{"formula": "barium tantalum oxide (Ba13Ta16O48)", "sg": "P4/mmm, tetragonal", "xc": "r2SCAN", "cell volume (77 atoms) [Å³]": 1068, "volume per atom [Å³]": 13.87}
{"formula": "PtPdSi", "sg": "Amm2", "xc": "PBEsol", "volume of the unit cell (Z = 6) [Å³]": 253.2}
{"formula": "rucklidgeite (PbBi2Te4)", "sg": "R-3m, rhombohedral", "xc": "r²SCAN+rVV10", "conventional cell volume (hexagonal axes) [Å³]": 727.0, "number of atoms in the cell": 21, "volume per atom [Å³]": 34.62}
{"formula": "KNa2Sc2TiSe6", "sg": "C2/m", "xc": "r2SCAN", "cell volume [Å³]": 1695, "number of atoms in the cell": 72}
{"formula": "Hg3Sn3S2Te4", "sg": "P4mm, tetragonal", "xc": "LDA", "conventional cell volume (12 atoms) [Å³]": 315.6}
{"formula": "InB2AlP4", "sg": "Pm, monoclinic", "xc": "r2SCAN", "unit cell volume (8 atoms) [Å³]": 137.0, "volume per atom [Å³]": 17.12}
{"formula": "Na3VP2O8", "sg": "C2/c, monoclinic", "xc": "PBE+U", "volume of the unit cell (56 atoms) [Å³]": 663.0}
{"formula": "BaFeSi4O10", "sg": "P4/ncc, tetragonal", "xc": "r²SCAN+D3", "remark": "D3 may have made this false", "volume of the conventional unit cell [Å³]": 910.1, "number of formula units Z": 4}
{"formula": "cesium thallium selenide (CsTlSe)", "sg": "P6_3mc, hexagonal", "xc": "r2SCAN", "volume of the conventional unit cell [Å³]": 244.4, "number of atoms in the cell": 6, "volume per atom [Å³]": 40.73}
{"formula": "yttrium lutetium indium oxide (Y2LuInO)", "sg": "P4/mmm, tetragonal", "xc": "mBEEF", "volume of the conventional unit cell (Z = 1) [Å³]": 107.0}
{"formula": "TaNb11Si11B", "sg": "Amm2, orthorhombic", "xc": "r2SCAN", "cell volume (Z = 2) [Å³]": 720.5, "volume per atom [Å³]": 15.01}
{"formula": "Cs3TaS2Se2", "sg": "Fmm2", "xc": "LDA", "unit cell volume [Å³]": 1123, "number of atoms in the cell": 32}
{"formula": "PbSiC2", "sg": "R3m, rhombohedral", "xc": "PET-MAD-S 1.6 (machine-learned potential)", "unit cell volume (hexagonal axes, 12 atoms) [Å³]": 170.2, "volume per atom [Å³]": 14.18}
{"formula": "barium aluminum germanide (Ba2AlGe2)", "sg": "C2/m, monoclinic", "xc": "r2SCAN", "unit cell volume (20 atoms) [Å³]": 624.0}
{"formula": "MgPd3P2", "sg": "C2/m", "xc": "r2SCAN", "unit-cell volume (Z = 6) [Å³]": 566.3}
{"formula": "BiCu2SbS4", "sg": "Pm, monoclinic", "xc": "r²SCAN+D4", "cell volume (Z = 1) [Å³]": 166.7}